Calculated properties

[PBEsol] AlHg2LiSe4 (space group I-4): unit cell volume = 407.6 Å³, number of formula units Z = 2
[r2SCAN+rVV10] W3Se2Br12 (space group P-1): unit cell volume = 478.7 Å³, number of formula units Z = 1
[r2SCAN] PbSn2Si5 (space group P-42m): unit cell volume (8 atoms) = 206.2 Å³
[MACE-MPA-0 (machine-learned potential)] WMo4 (space group C2/m): unit cell volume (10 atoms) = 157.4 Å³, volume per atom = 15.74 Å³
[PET-OMat-S (machine-learned potential)] Al2MnY (space group Cmcm): unit cell volume = 302.6 Å³, number of atoms in the cell = 16
[BEEF-vdW] La4AgAl (space group P4/mmm): unit cell volume (6 atoms) = 186.5 Å³
[MACE-MPA-0 (machine-learned potential)] FeSb2O6 (space group P312): unit cell volume (Z = 1) = 106.7 Å³
[PET-OMat-S (machine-learned potential)] GaHf (space group P-6m2): unit cell volume (2 atoms) = 38.93 Å³